DFT results

According to AMSET without the carriers' screening of phonons (r²SCAN's bands fitted to HSE06's, with spin-orbit coupling), ordered Mg0.25Cd0.25Zn0.5Te in I-42m, tetragonal has a ratio of POP to total scattering rate for holes in the pristine crystal at T = 600 K of 95 %, a p-type power factor anisotropy at 600 K (AMSET, best-axis peak over worst-axis value at the same doping) of 1.0, an AMSET best-axis power factor S²σ at optimal hole doping at 600 K of 11.6 μW/(cm K²), an AMSET-predicted p-type electrical conductivity at a carrier density of 10¹⁹ cm⁻³ and T = 600 K of 28 S/cm and an AMSET-calculated mobility at 600 K for a hole concentration of 10¹⁹ cm⁻³ of 17 cm² V⁻¹ s⁻¹.